Cr2Pt3 in I4/mmm
functional: MS0
remark: doubtful
unit cell volume (Z = 2): 141.1 Å³

KI in Fm-3m
functional: r2SCAN+rVV10
unit cell volume (8 atoms): 345.4 Å³
volume per atom: 43.17 Å³

FeBiTe in P21/c
functional: PET-OMat-S (machine-learned potential)
unit cell volume: 262.9 Å³
number of formula units Z: 4

Zr4AsTe5 in C2/m
functional: r2SCAN+rVV10
volume of the conventional unit cell: 544.6 Å³
number of atoms in the cell: 20

Nb3Co3Al2 in R32
functional: MACE-MPA-0 (machine-learned potential)
volume of the unit cell (hexagonal axes, 24 atoms): 348.6 Å³

MgAuZn2 in I-4m2
functional: PET-OMat-S (machine-learned potential)
conventional cell volume: 132.1 Å³
number of atoms in the cell: 8
volume per atom: 16.52 Å³

Sr3NF3 in Pm-3m
functional: r²SCAN
unit-cell volume: 136.6 Å³
number of formula units Z: 1
volume per atom: 19.52 Å³

Mg8S3Se4Te in P4/mmm
functional: PET-OMat-S (machine-learned potential)
unit cell volume (16 atoms): 329.6 Å³